Simulation summary

DFT (r2SCAN) run on Hf6IrSb2 (space group P-62m) finished: net moment per formula unit = 0.00 μB
DFT (r2SCAN) run on monoclinic TiRu₃O₈ (space group P2₁/c, monoclinic) finished: net moment per formula unit = 0.00 μB